Simulation summary

Calculations on trigonal TaCrN2 [P3m1] with MACE-MPA-0 (machine-learned potential) yield a unit cell volume (Z = 1) of 44.07 Å³.
Calculations on Pd2ZnSi [P21/m] with r2SCAN yield a unit cell volume of 119.1 Å³ and a number of formula units Z of 2.
With r2SCAN+D4, we obtain for orthorhombic ZnIBr [Pmmn] a unit cell volume (Z = 2) of 195.1 Å³.
With MACE-MPA-0 (machine-learned potential), we obtain for rhombohedral BaMgTl2Cl6 [R-3] a unit cell volume (hexagonal axes, Z = 3) of 967.5 Å³.
Calculations on triclinic Ba8BeSn7O16 [P1] with r2SCANh yield a unit cell volume of 621.8 Å³ and a number of atoms in the cell of 32.
With r2SCAN, we obtain for hexagonal CoCu2Sn2 [P-6m2] a unit cell volume of 80.20 Å³ and a number of atoms in the cell of 5.
Calculations on CdS [P3m1] with PET-OMat-S+D3(BJ) (machine-learned potential) yield a unit cell volume of 503.9 Å³ and a number of atoms in the cell of 20.
Calculations on body-centered tetragonal NbO2 [I41/a] with r2SCAN yield a unit cell volume (96 atoms) of 1127 Å³.